Simulation summary

Crystal; Space group; Functional; Mean linear thermal expansion at 300 K by a learned potential [10⁻⁶/K]; Mean linear thermal expansion from 300 to 1000 K by a learned potential [10⁻⁶/K]; Mean Grüneisen parameter at 300 K by a learned potential; Thermal pressure coefficient at 300 K by a learned potential [MPa/K]; Thermal expansion along a at 300 K by a learned potential [10⁻⁶/K]; Thermal expansion along b at 300 K by a learned potential [10⁻⁶/K]
Ba2ZnTeO6; Fm-3m; a learned potential, quasi-harmonic to first order, on a structure that the potential relaxed and DFT didn't; 11.1; 12.4; 1.83; 4.59; 11.1; 11.1